We ran DFT-r2SCAN on YInSnCl6 (space group Pna2_1, no. 33) and found that its M_tot per f.u. is 0.00 μ_B.
When Na6Li2Fe5O10 (space group Cm) is calculated with DFT-r2SCAN (remark: another spin order may be lower), the M_tot per f.u. is 18.01 μ_B.
We ran DFT-r2SCAN on YRhGe2 (space group Immm, no. 71) and found that its M_tot per f.u. is 0.00 μ_B.
We ran r2SCAN+rVV10 on Li2TlSb (space group Fm-3m) and found that its M_tot per f.u. is 0.00 μ_B.
When W17O47 (space group P2/m, no. 10) is calculated with r2SCANh, the M_tot per f.u. is 2.00 μ_B.
When Cu16Cd7ZnO32 (space group I-4) is calculated with r2SCAN+U, the M_tot per f.u. is 0.00 μ_B.
When Ru2MoAl7Co (space group Cm, no. 8) is calculated with DFT-r2SCAN (remark: another spin order may be lower), the M_tot per f.u. is 1.73 μ_B.
We ran DFT-HSE06 on inverse Heusler Fe2CoGa and found that its M_tot per f.u. is 7.61 μ_B.
We ran DFT-PBEsol on Hf3Zr3TcSb2 (space group P-62m, no. 189) and found that its M_tot per f.u. is 0.00 μ_B.
We ran PBEsol+SOC on Y2MnRe3Al4C2 (space group Fmmm) (remark: another spin order may be lower) and found that its M_tot per f.u. is 1.36 μ_B.
When MoAg4Zn5 (space group P4/mmm, no. 123) is calculated with DFT-r2SCAN, the M_tot per f.u. is 0.00 μ_B.
When Mg3Cd4Zn8SnSe16 (space group P-4m2) is calculated with HSEsol, the M_tot per f.u. is 0.00 μ_B.
When LuCo2Sn (space group Fm-3m) is calculated with DFT-r2SCAN, the M_tot per f.u. is 0.00 μ_B.
When RuInO4 (space group P2_1/c, no. 14) is calculated with mBEEF (remark: other calculations of this phase find no net moment), the M_tot per f.u. is 2.84 μ_B.
We ran r2SCAN+rVV10 on Sc2BiSe (space group P-6m2, no. 187) and found that its M_tot per f.u. is 0.00 μ_B.
We ran r2SCAN+rVV10 on Ag2CdGeTe2Se2 (space group C2) and found that its M_tot per f.u. is 0.00 μ_B.